| Crystal | Space group | Functional | Result | experiment |
|---|---|---|---|---|
| rhombohedral NaGeBr3 | R3c | r2SCAN+rVV10 shifted to the HSE06 gap | n⊥c (λ = 589 nm) 2.25; nc(589 nm) 2.23 | - |
| TlCu3Se2 | C2/m | r2SCAN shifted to the HSE06 gap | refractive index nb at 589 nm 3.87; refractive index at 589 nm normal to the bc plane 4.00; nc(589 nm) 4.23 | - |
| orthorhombic YTeI | Pmmn | r2SCAN+rVV10 shifted to the HSE06 gap | real part of the refractive index for E ∥ a at 589 nm 2.71; refractive index nb at 589 nm 2.92; nc(589 nm) 2.53 | - |
| triclinic C12H14Br2N2PdS | P-1 | r2SCAN+rVV10 shifted to the HSE06 gap | refractive index at 589 nm nearly parallel to a* 1.78; refractive index at 589 nm for light polarized at 35° to b 1.97; refractive index at 589 nm at 51° to the c axis 2.02 | - |
| rhombohedral K6CuF12 | R-3 | r2SCAN shifted to the HSE06 gap | n⊥c (λ = 589 nm) 1.48; nc(589 nm) 1.50 | - |
| MnTaO5 | Pnma | r2SCAN+U shifted to the HSE06 gap | real part of the refractive index for E ∥ a at 589 nm 2.31; refractive index nb at 589 nm 2.37; nc(589 nm) 2.29 | - |
| trigonal GaSiTe3 | P-31m | r2SCAN+rVV10 shifted to the HSE06 gap | n⊥c (λ = 589 nm) 4.10; nc(589 nm) 3.29 | - |
| β-palladium(II) chloride | - | r2SCAN+rVV10 shifted to the HSE06 gap | n⊥c (λ = 589 nm) 2.75; nc(589 nm) 2.69 | PdCl2 (monoclinic (?)): refractive index = 2.04 (at 589 nm, middle principal value); PdCl2 (monoclinic, P21/c): refractive index = 2.5 (at 589 nm, greatest principal value) |